| crystal | space group | case | theory | remark | result | lab value |
|---|---|---|---|---|---|---|
| ZrSe2 (zirconium(IV) selenide) | No. 164 | temperature: 300 | Boltzmann equation in r2SCAN+rVV10 | - | average κ_L at room temperature (BTE, r2SCAN) 8.11 W/m·K; minimum over directions of the lattice thermal conductivity κ_l at room temperature from r2SCAN Boltzmann transport 2.23 W/m·K; κ_L anisotropy (max/min) at room temperature from the r²SCAN phonon BTE 4.95; mean fractional phonon linewidth at room temperature from r²SCAN Boltzmann transport calculations 1.79 %; fraction of the phonon thermal conductivity carried by interband tunneling at room temperature (r2SCAN BTE) 0.99 % | - |
| Al1 As3 Na1 Sb1 | No. 62 | temperature: 300 | Boltzmann equation in r2SCAN+rVV10 | - | average κ_L at room temperature (BTE, r2SCAN) 1.15 W/m·K; minimum over directions of the lattice thermal conductivity κ_l at room temperature from r2SCAN Boltzmann transport 0.54 W/m·K; κ_L anisotropy (max/min) at room temperature from the r²SCAN phonon BTE 4.04; mean fractional phonon linewidth at room temperature from r²SCAN Boltzmann transport calculations 4.55 %; fraction of the phonon thermal conductivity carried by interband tunneling at room temperature (r2SCAN BTE) 13.54 % | - |
| Cu2 S1 Se2 Sn1 | No. 9 | temperature: 300 | Boltzmann equation in r2SCAN | without scattering by electrons | average κ_L at room temperature (BTE, r2SCAN) 6.31 W/m·K; minimum over directions of the lattice thermal conductivity κ_l at room temperature from r2SCAN Boltzmann transport 6.02 W/m·K; κ_L anisotropy (max/min) at room temperature from the r²SCAN phonon BTE 1.12 | - |
| Sc2S3 (discandium trisulfide) | No. 71 | temperature: 300 | Boltzmann equation in r2SCAN | - | average κ_L at room temperature (BTE, r2SCAN) 10.83 W/m·K; lowest directional κ_L at room temperature (r2SCAN) 7.61 W/m·K; ratio of the largest to the smallest principal lattice thermal conductivity at room temperature calculated with r2SCAN 1.8; r2SCAN average phonon linewidth-to-frequency ratio at room temperature 1.2 %; fraction of the phonon thermal conductivity carried by interband tunneling at room temperature (r2SCAN BTE) 1.61 % | - |
| AlS | R-3m | temperature: 300 | Boltzmann equation in r2SCAN+rVV10 | - | average κ_L at room temperature (BTE, r2SCAN) 30.07 W/m·K; vdW-corrected r2SCAN phonon thermal conductivity κ_ph in the direction of poorest heat conduction at room temperature 2.73 W/m·K; κ_L anisotropy (max/min) at room temperature from the r²SCAN phonon BTE 16.01; mean phonon Γ/ω (r2SCAN+vdW, 300 K) 0.7 %; fraction of the phonon thermal conductivity carried by interband tunneling at room temperature (r2SCAN BTE) 0.12 % | - |
| ZrIBr | R3m | temperature: 300 | Boltzmann equation in r2SCAN+rVV10 | - | average κ_L at room temperature (BTE, r2SCAN) 10.72 W/m·K; minimum over directions of the lattice thermal conductivity κ_l at room temperature from r2SCAN Boltzmann transport 1.20 W/m·K; κ_L anisotropy (max/min) at room temperature from the r²SCAN phonon BTE 12.96; mean fractional phonon linewidth at room temperature from r²SCAN Boltzmann transport calculations 0.64 %; fraction of the phonon thermal conductivity carried by interband tunneling at room temperature (r2SCAN BTE) 0.17 % | - |
| Cd2ZnSe2S | Imm2 | temperature: 300 | Boltzmann equation in r2SCAN | - | average κ_L at room temperature (BTE, r2SCAN) 6.51 W/m·K; minimum over directions of the lattice thermal conductivity κ_l at room temperature from r2SCAN Boltzmann transport 6.09 W/m·K; κ_L anisotropy (max/min) at room temperature from the r²SCAN phonon BTE 1.11; r2SCAN average phonon linewidth-to-frequency ratio at room temperature 2.3 %; relative coherence contribution to the lattice thermal conductivity at room temperature (r2SCAN) 1.29 % | - |
| V2O5 (divanadium pentoxide) | No. 85 | temperature: 300 | Boltzmann equation in r2SCAN+rVV10 | - | average κ_L at room temperature (BTE, r2SCAN) 4.63 W/m·K; minimum over directions of the lattice thermal conductivity κ_l at room temperature from r2SCAN Boltzmann transport 2.28 W/m·K; κ_L anisotropy (max/min) at room temperature from the r²SCAN phonon BTE 2.54; mean fractional phonon linewidth at room temperature from r²SCAN Boltzmann transport calculations 3.10 %; fraction of the phonon thermal conductivity carried by interband tunneling at room temperature (r2SCAN BTE) 11.00 % | V2O5 (Pmmn): thermal conductivity 4.4 W/(m K) (298 K) |